Sc<sub>2</sub>OS<sub>2</sub> (P4/nmm) by HSE06+D3(BJ) → Hill shear modulus 29.82 GPa, Hill-averaged Young's modulus 81.60 GPa, c<sub>11</sub> 211.2 GPa, c<sub>12</sub> 66.83 GPa, c<sub>13</sub> 53.25 GPa, c<sub>33</sub> 168.5 GPa
MgSn2HgSe4 (P2/m) by PET-OMat-S (machine-learned potential) → Hill shear modulus 17.17 GPa, Hill-averaged Young's modulus 46.38 GPa, Poisson's ratio ν<sub>H</sub> in the Hill approximation 0.350, longitudinal sound velocity v<sub>l</sub> (polycrystalline) 3.421 km s⁻¹, shear sound speed (polycrystalline) 1.642 km s⁻¹, θ<sub>D</sub> from elastic constants 187.1 K
hafnium zirconate (HfZrO<sub>4</sub>) (Pmn2<sub>1</sub>) by r2SCAN meta-GGA → Hill shear modulus 104.1 GPa, Hill-averaged Young's modulus 274.0 GPa, Poisson's ratio ν<sub>H</sub> in the Hill approximation 0.317, longitudinal sound velocity v<sub>l</sub> (polycrystalline) 6.461 km s⁻¹, shear sound speed (polycrystalline) 3.348 km s⁻¹
YInCu<sub>2</sub>O<sub>4</sub> (R-3m), 1/1 SL by DFT (PBEsol) → Hill shear modulus 34.29 GPa, Hill-averaged Young's modulus 94.64 GPa, c<sub>11</sub> 180.8 GPa, c<sub>12</sub> 76.02 GPa, c<sub>13</sub> 102.7 GPa, c<sub>33</sub> 309.7 GPa
Cd<sub>2</sub>Zn<sub>3</sub>Se<sub>3</sub>Te<sub>2</sub> (R3m) by Stillinger-Weber (force field) → Hill shear modulus 26.43 GPa, Hill-averaged Young's modulus 69.12 GPa, c<sub>11</sub> 101.0 GPa, c<sub>12</sub> 44.06 GPa, c<sub>13</sub> 37.89 GPa, c<sub>33</sub> 97.45 GPa
NiAu<sub>7</sub> (I4/mmm) by EAM (force field) (remark: doubtful) → Hill shear modulus 33.39 GPa, Hill-averaged Young's modulus 93.99 GPa, c<sub>11</sub> 193.3 GPa, c<sub>12</sub> 157.2 GPa, c<sub>44</sub> 50.30 GPa, highest Γ-point phonon frequency of the simulation cell 136.7 cm^-1
YScAuAg (P4mm) by PET-MAD-S 1.6 (machine-learned potential) → Hill shear modulus 31.80 GPa, Hill-averaged Young's modulus 84.20 GPa, c<sub>11</sub> 109.9 GPa, c<sub>12</sub> 64.95 GPa, c<sub>13</sub> 61.43 GPa, c<sub>33</sub> 122.8 GPa
CdMg<sub>2</sub>SeTe<sub>2</sub> (C222) by SevenNet-l3i5 (machine-learned potential) (remark: doubtful: the cell is unstable against strain in DFT) → Hill shear modulus 12.91 GPa, Hill-averaged Young's modulus 35.26 GPa, Poisson's ratio ν<sub>H</sub> in the Hill approximation 0.366, longitudinal sound velocity v<sub>l</sub> (polycrystalline) 3.586 km s⁻¹, shear sound speed (polycrystalline) 1.648 km s⁻¹, θ<sub>D</sub> from elastic constants 180.3 K
LiLuOS (P4/nmm) by DFT (PBEsol) → Hill shear modulus 36.30 GPa, Hill-averaged Young's modulus 94.40 GPa, c<sub>11</sub> 182.0 GPa, c<sub>12</sub> 42.41 GPa, c<sub>13</sub> 38.09 GPa
Mg<sub>4</sub>PbP<sub>2</sub>As<sub>2</sub> (P4/mmm) by PET-OMat-S (machine-learned potential) → Hill shear modulus 14.90 GPa, Hill-averaged Young's modulus 39.50 GPa, c<sub>11</sub> 84.00 GPa, c<sub>12</sub> 19.33 GPa, c<sub>13</sub> 16.55 GPa, c<sub>33</sub> 68.60 GPa
MgMn<sub>3</sub>Se<sub>2</sub>Te<sub>2</sub> (P3m1) by PET-OMat-S (machine-learned potential) → Hill shear modulus 12.38 GPa, Hill-averaged Young's modulus 33.83 GPa, c<sub>11</sub> 60.23 GPa, c<sub>12</sub> 35.29 GPa, c<sub>13</sub> 31.58 GPa, c<sub>33</sub> 61.46 GPa
V<sub>2</sub>TaIr<sub>9</sub> (P4/mmm) by SevenNet-0 (machine-learned potential) → Hill shear modulus 75.20 GPa, Hill-averaged Young's modulus 208.4 GPa, c<sub>11</sub> 380.0 GPa, c<sub>12</sub> 268.8 GPa, c<sub>13</sub> 262.8 GPa, c<sub>33</sub> 377.7 GPa
Nb<sub>2</sub>WVC<sub>4</sub> (Cm) by PET-OMat-S (machine-learned potential) → Hill shear modulus 150.6 GPa, Hill-averaged Young's modulus 386.7 GPa, Poisson's ratio ν<sub>H</sub> in the Hill approximation 0.284, longitudinal sound velocity v<sub>l</sub> (polycrystalline) 7.461 km s⁻¹, shear sound speed (polycrystalline) 4.097 km s⁻¹, θ<sub>D</sub> from elastic constants 614.3 K
Li<sub>2</sub>Al<sub>2</sub>TeSe<sub>3</sub> (C2) by PET-OMAD-S (machine-learned potential) → Hill shear modulus 15.51 GPa, Hill-averaged Young's modulus 40.59 GPa, highest Γ-point phonon frequency of the simulation cell 369.1 cm^-1, enthalpy of mixing ΔH<sub>mix</sub> from the I-42d end members LiAlSe<sub>2</sub> and LiAlTe<sub>2</sub> 8.074 meV/atom, Poisson's ratio ν<sub>H</sub> in the Hill approximation 0.308, longitudinal sound velocity v<sub>l</sub> (polycrystalline) 3.902 km s⁻¹
NbMnNiAl (F-43m), on the lattice of NbMnIrAl by MACE-MPA-0 (machine-learned potential) → Hill shear modulus 43.30 GPa, Hill-averaged Young's modulus 112.7 GPa, c<sub>11</sub> 125.6 GPa, c<sub>12</sub> 78.86 GPa, c<sub>44</sub> 65.34 GPa, Poisson's ratio ν<sub>H</sub> in the Hill approximation 0.301
In<sub>2</sub>AlP<sub>2</sub>As (Cm), same cell size and shape as In<sub>2</sub>GaP<sub>2</sub>As by r2SCAN meta-GGA → Hill shear modulus 37.34 GPa, Hill-averaged Young's modulus 95.38 GPa, Poisson's ratio ν<sub>H</sub> in the Hill approximation 0.277, longitudinal sound velocity v<sub>l</sub> (polycrystalline) 5.234 km s⁻¹, shear sound speed (polycrystalline) 2.907 km s⁻¹